First-principles data

When Na4Mg2Zn2SbAs3 (Fmm2) is calculated with B1WC (remark: doubtful: it includes the strain energy of another functional's geometry), the energy of mixing from Na2MgZnAs2 and Na2MgZnSb2 in the P-4m2 structure is 9.816 meV/atom.